{"compound": "Au1 Cd1 Rb1 Se2", "space_group": "Cmme", "method": "r2SCAN+rVV10", "formation energy per atom [eV per atom]": -0.79}
{"compound": "Cl4 Zr1", "space_group": "P2/c", "method": "DFT (r2SCAN)", "formation energy per atom [eV per atom]": -2.10, "measured": "formation enthalpy -980.5 kJ/mol, or -2.032 eV/atom (single crystal, 298 K)"}
{"compound": "Bi1 Cu2 In1 Sn1", "space_group": "C2/m", "method": "r2SCAN+SOC", "remark": "doubtful: it includes the strain energy of another functional's geometry", "formation energy per atom [eV per atom]": 0.12}
{"compound": "Ge3 Te4 Y8 Zn1", "space_group": "R-3m", "method": "r2SCAN+rVV10", "formation energy per atom [eV per atom]": -1.28}
{"compound": "CrRu2", "space_group": "P63/mmc", "method": "PET-OMat-S (machine-learned potential)", "formation energy per atom [eV per atom]": 0.08}
{"compound": "OsICl6", "space_group": "C2/m", "method": "r2SCAN+rVV10", "formation energy per atom [eV per atom]": -0.54}
{"compound": "YAlO3", "space_group": "Pnma", "method": "r2SCAN0", "formation energy per atom [eV per atom]": -3.71, "measured": "formation enthalpy -1813.4 kJ/mol (perovskite, 298 K)"}
{"compound": "Ag4 Ca3 Si3", "space_group": "Cmc21", "method": "DFT (r2SCAN)", "formation energy per atom [eV per atom]": -0.37}